Calculated properties

Co2ZnGa2 (P4/mbm) | r2SCAN | absorptive part of the interband relative permittivity at 0.5 eV: 50 | absorptive part of the interband relative permittivity at 0.75 eV: 30 | absorptive part of the interband relative permittivity at 1 eV: 19 | absorptive part of the interband relative permittivity at 1.25 eV: 12 | absorptive part of the interband relative permittivity at 1.5 eV: 11 | absorptive part of the interband relative permittivity at 2 eV: 23
Mn8N (I4/mmm) | r2SCAN | absorptive part of the interband relative permittivity at 0.5 eV: 69 | absorptive part of the interband relative permittivity at 0.75 eV: 25 | absorptive part of the interband relative permittivity at 1 eV: 19 | absorptive part of the interband relative permittivity at 1.25 eV: 14 | absorptive part of the interband relative permittivity at 1.5 eV: 15 | absorptive part of the interband relative permittivity at 2 eV: 12
Ca₃Ga₂Si₃ (Cmcm) | r2SCAN | absorptive part of the interband relative permittivity at 3 eV: 15 | absorptive part of the interband relative permittivity at 5 eV: 7.1
AlGe₇Hf₄ (I4̄m2) | r2SCAN | absorptive part of the interband relative permittivity at 0.5 eV: 45 | absorptive part of the interband relative permittivity at 0.75 eV: 37 | absorptive part of the interband relative permittivity at 1 eV: 39 | absorptive part of the interband relative permittivity at 1.25 eV: 35 | absorptive part of the interband relative permittivity at 1.5 eV: 31 | absorptive part of the interband relative permittivity at 2 eV: 29
NbRhPdPt (I-4m2) | r2SCAN | absorptive part of the interband relative permittivity at 0.5 eV: 53 | absorptive part of the interband relative permittivity at 0.75 eV: 40 | absorptive part of the interband relative permittivity at 1 eV: 31 | absorptive part of the interband relative permittivity at 1.25 eV: 31 | absorptive part of the interband relative permittivity at 1.5 eV: 30 | absorptive part of the interband relative permittivity at 2 eV: 28
SrNi2Cu (R-3m) | r2SCAN | absorptive part of the interband relative permittivity at 3 eV: 8.3 | absorptive part of the interband relative permittivity at 5 eV: 3.3
F₉Hg₃Rb (P6/mmm) | r2SCAN | absorptive part of the interband relative permittivity at 0.5 eV: 6.6 | absorptive part of the interband relative permittivity at 0.75 eV: 3.8 | absorptive part of the interband relative permittivity at 1 eV: 1.8 | absorptive part of the interband relative permittivity at 1.25 eV: 0.84 | absorptive part of the interband relative permittivity at 1.5 eV: 0.19 | absorptive part of the interband relative permittivity at 2 eV: 0.09
Au₆Ca₅Y (Immm) | r2SCAN | absorptive part of the interband relative permittivity at 3 eV: 6.4 | absorptive part of the interband relative permittivity at 5 eV: 5.9
Co₃Rh₃V₂ (Pmmm) | r2SCAN | absorptive part of the interband relative permittivity at 3 eV: 23 | absorptive part of the interband relative permittivity at 5 eV: 7.1
AuGe₄Pt₃Sr₂ (P4̄m2) | r2SCAN | absorptive part of the interband relative permittivity at 0.5 eV: 52 | absorptive part of the interband relative permittivity at 0.75 eV: 44 | absorptive part of the interband relative permittivity at 1 eV: 38 | absorptive part of the interband relative permittivity at 1.25 eV: 24 | absorptive part of the interband relative permittivity at 1.5 eV: 20 | absorptive part of the interband relative permittivity at 2 eV: 12
TiCoPdGa (F-43m) | r2SCAN | absorptive part of the interband relative permittivity at 0.5 eV: 8.5 | absorptive part of the interband relative permittivity at 0.75 eV: 31 | absorptive part of the interband relative permittivity at 1 eV: 32 | absorptive part of the interband relative permittivity at 1.25 eV: 21 | absorptive part of the interband relative permittivity at 1.5 eV: 20 | absorptive part of the interband relative permittivity at 2 eV: 19
AlCaSr₂ (P4/mmm) | r2SCAN | absorptive part of the interband relative permittivity at 0.5 eV: 74 | absorptive part of the interband relative permittivity at 0.75 eV: 59 | absorptive part of the interband relative permittivity at 1 eV: 26 | absorptive part of the interband relative permittivity at 1.25 eV: 13 | absorptive part of the interband relative permittivity at 1.5 eV: 10 | absorptive part of the interband relative permittivity at 2 eV: 4.9
AgFe₂Pt₃ (P4/mmm) | r2SCAN | absorptive part of the interband relative permittivity at 0.5 eV: 32 | absorptive part of the interband relative permittivity at 0.75 eV: 26 | absorptive part of the interband relative permittivity at 1 eV: 24 | absorptive part of the interband relative permittivity at 1.25 eV: 27 | absorptive part of the interband relative permittivity at 1.5 eV: 27 | absorptive part of the interband relative permittivity at 2 eV: 25
HfN₄ScY₂ (P2/m) | r2SCAN | absorptive part of the interband relative permittivity at 3 eV: 2.7 | absorptive part of the interband relative permittivity at 5 eV: 4.1
RuTa₃W (Cmcm) | r2SCAN | absorptive part of the interband relative permittivity at 3 eV: 24 | absorptive part of the interband relative permittivity at 5 eV: 15
Hf₂N₆YZr₃ (C2/m) | r2SCAN | absorptive part of the interband relative permittivity at 3 eV: 1.2 | absorptive part of the interband relative permittivity at 5 eV: 3.9
Mo₂V₅W (Pbam) | r2SCAN | absorptive part of the interband relative permittivity at 0.5 eV: 108 | absorptive part of the interband relative permittivity at 0.75 eV: 84 | absorptive part of the interband relative permittivity at 1 eV: 69 | absorptive part of the interband relative permittivity at 1.25 eV: 52 | absorptive part of the interband relative permittivity at 1.5 eV: 42 | absorptive part of the interband relative permittivity at 2 eV: 31
CaInSnBi (Pmmm) | r²SCAN+rVV10 | absorptive part of the interband relative permittivity at 0.5 eV: 91 | absorptive part of the interband relative permittivity at 0.75 eV: 57 | absorptive part of the interband relative permittivity at 1 eV: 42 | absorptive part of the interband relative permittivity at 1.25 eV: 30 | absorptive part of the interband relative permittivity at 1.5 eV: 23 | absorptive part of the interband relative permittivity at 2 eV: 18
AsFe₈ (I4/mmm) | r2SCAN | absorptive part of the interband relative permittivity at 0.5 eV: 89 | absorptive part of the interband relative permittivity at 0.75 eV: 61 | absorptive part of the interband relative permittivity at 1 eV: 42 | absorptive part of the interband relative permittivity at 1.25 eV: 33 | absorptive part of the interband relative permittivity at 1.5 eV: 26 | absorptive part of the interband relative permittivity at 2 eV: 21
La₃MgO (Pmmm) | r²SCAN+rVV10 | absorptive part of the interband relative permittivity at 0.5 eV: 61 | absorptive part of the interband relative permittivity at 0.75 eV: 42 | absorptive part of the interband relative permittivity at 1 eV: 37 | absorptive part of the interband relative permittivity at 1.25 eV: 25 | absorptive part of the interband relative permittivity at 1.5 eV: 21 | absorptive part of the interband relative permittivity at 2 eV: 15
LaN₃TaZr (P2₁/m) | r2SCAN | absorptive part of the interband relative permittivity at 3 eV: 9.3 | absorptive part of the interband relative permittivity at 5 eV: 6.0
LiNi₂P₂ (I4/mmm) | r2SCAN | absorptive part of the interband relative permittivity at 0.5 eV: 47 | absorptive part of the interband relative permittivity at 0.75 eV: 33 | absorptive part of the interband relative permittivity at 1 eV: 28 | absorptive part of the interband relative permittivity at 1.25 eV: 16 | absorptive part of the interband relative permittivity at 1.5 eV: 15 | absorptive part of the interband relative permittivity at 2 eV: 8.3
AgSc₂Zn₁₆ (R3m) | r2SCAN | absorptive part of the interband relative permittivity at 0.5 eV: 133 | absorptive part of the interband relative permittivity at 0.75 eV: 65 | absorptive part of the interband relative permittivity at 1 eV: 36 | absorptive part of the interband relative permittivity at 1.25 eV: 26 | absorptive part of the interband relative permittivity at 1.5 eV: 22 | absorptive part of the interband relative permittivity at 2 eV: 23
V4Al2CN (P-3m1) | r2SCAN | absorptive part of the interband relative permittivity at 0.5 eV: 49 | absorptive part of the interband relative permittivity at 0.75 eV: 29 | absorptive part of the interband relative permittivity at 1 eV: 25 | absorptive part of the interband relative permittivity at 1.25 eV: 22 | absorptive part of the interband relative permittivity at 1.5 eV: 18 | absorptive part of the interband relative permittivity at 2 eV: 13